r²SCAN run on CdGeP2 chalcopyrite, bismuth dopant on a phosphorus site, on 1 of 16 sublattice sites finished: substitution energy E_sub = 1.22 eV
r²SCAN+D3(BJ)-ATM+SOC run on laitakarite (Bi4Se3), scandium dopant on a bismuth site (6-fold site), on 1 of 16 sublattice sites finished: substitution energy E_sub = -3.61 eV
WC run on Ca3Au8Si3 (space group P-1), silver dopant on a gold site (site 4 of 4), on 1 of 16 sublattice sites (remark: doubtful: it includes the strain energy of another functional's geometry) finished: substitution energy E_sub = 0.24 eV
vdW-DF2 run on La2TiIr3Si4 (space group C222), zinc dopant on a silicon site (site 2 of 3), on 1 of 12 sublattice sites finished: substitution energy E_sub = 0.45 eV
rev-vdW-DF2 run on Ca2Al2Se5 (space group P-3m1), zinc dopant on an aluminum site, on 1 of 8 sublattice sites finished: substitution energy E_sub = 1.18 eV
LDA run on ordered Hf0.25Ti0.75Ge0.5Si1.5 (space group C2), aluminum dopant on a germanium site (10-fold site), on 1 of 6 sublattice sites (remark: doubtful: it includes the strain energy of another functional's geometry) finished: substitution energy E_sub = 0.24 eV
PET-OMat-S (machine-learned potential) run on AgBiF5 (space group C2/c), gold dopant on a silver site, on 1 of 4 sublattice sites finished: substitution energy E_sub = 0.61 eV
HSE06 run on Ta2W5 (space group R-3m), hafnium dopant on a tungsten site (next to 4 Ta and 4 W), on 1 of 20 sublattice sites finished: substitution energy E_sub = 0.96 eV
PBEsol run on Pd2InSb (space group P-6m2), magnesium dopant on an indium site, on 1 of 8 sublattice sites (remark: doubtful) finished: substitution energy E_sub = -0.05 eV
WC run on AlB3P3As (space group Pm), tellurium dopant on an arsenic site, on 1 of 8 sublattice sites (remark: doubtful: it includes the strain energy of another functional's geometry) finished: substitution energy E_sub = 2.02 eV
optPBE-vdW run on TiGe3O8 (space group Pmmm), aluminum dopant on a germanium site (site 2 of 3), on 1 of 9 sublattice sites (remark: doubtful: it includes the strain energy of another functional's geometry) finished: substitution energy E_sub = -2.44 eV
HSE06 run on 3R beta-CuCNS (space group R3m), selenium dopant on a sulfur site, on 1 of 8 sublattice sites finished: substitution energy E_sub = 0.41 eV
HSE06 run on ordered In0.125Al0.875N (space group Pm), silicon dopant on a nitrogen site (site 5 of 8), on 1 of 16 sublattice sites finished: substitution energy E_sub = 8.81 eV
HSE06 run on Sc2IrNi3 (space group R-3m), manganese dopant on a scandium site, on 1 of 8 sublattice sites (remark: doubtful: the cell isn't fully relaxed) finished: substitution energy E_sub = 0.38 eV
LAK run on AlB2-type ScB2, vanadium dopant on a scandium site, on 1 of 8 sublattice sites (remark: doubtful: it includes the strain energy of another functional's geometry) finished: substitution energy E_sub = 0.19 eV
MACE-MPA-0 (machine-learned potential) run on Mo2Ga2C (space group P63/mmc), Ge substituting for Ga, 1 in 16 finished: substitution energy E_sub = -0.01 eV
r²SCAN run on Zr6FeSi2 (space group P31m), indium dopant on a silicon site, on 1 of 6 sublattice sites finished: substitution energy E_sub = 1.26 eV
LDA run on ordered In0.375Al0.625P (space group R3m), antimony dopant on a phosphorus site (site 1 of 8), on 1 of 24 sublattice sites (remark: doubtful: it includes the strain energy of another functional's geometry) finished: substitution energy E_sub = 1.19 eV
r²SCAN+D3(BJ) run on MgRhF6 (space group R-3), antimony dopant on a rhodium site, on 1 of 4 sublattice sites finished: substitution energy E_sub = -4.73 eV
PET-OMAD-S (machine-learned potential) run on Ti2Pd3Te8Se2 (space group P3m1), niobium dopant on a titanium site (next to 3 Se and 3 Te), on 1 of 6 sublattice sites (remark: doubtful: it includes the strain energy of another functional's geometry) finished: substitution energy E_sub = 1.12 eV
r²SCAN+rVV10 run on tetragonal scheelite BiVO4, nickel dopant on a vanadium site, on 1 of 4 sublattice sites finished: substitution energy E_sub = 9.07 eV
rev-vdW-DF2 run on TiSi (space group Cmmm), zirconium dopant on a titanium site, on 1 of 16 sublattice sites (remark: doubtful: it includes the strain energy of another functional's geometry) finished: substitution energy E_sub = 0.11 eV
MACE-MPA-0 (machine-learned potential) run on MoN (space group P63/mmc), germanium dopant on a molybdenum site (site 1 of 2), on 1 of 16 sublattice sites finished: substitution energy E_sub = 3.36 eV
HSE06 run on CuCr5Se8 (space group I-4m2), cobalt dopant on a chromium site (4-fold site), on 1 of 10 sublattice sites finished: substitution energy E_sub = -0.09 eV